1L-HfSeS/1L-gallium(II) sulfide
functional: HSE06 with r²SCAN's spin-orbit shift
calculated lower sheet's gap: 3.30 eV
calculated upper sheet's gap: 1.41 eV

1L-SrFI/1L-palladium diselenide
functional: HSE06 with r²SCAN's spin-orbit shift
calculated lower sheet's gap: 2.25 eV
calculated upper sheet's gap: 5.42 eV

1L-platinum disulfide/1L-tungsten diselenide
functional: HSE06 with r²SCAN's spin-orbit shift
calculated lower sheet's gap: 1.72 eV
calculated upper sheet's gap: 2.62 eV

1L-Mo0.75W0.25Se2/1L-MoSSe
functional: HSE06 with r²SCAN's spin-orbit shift
calculated lower sheet's gap: 1.94 eV
calculated upper sheet's gap: 1.78 eV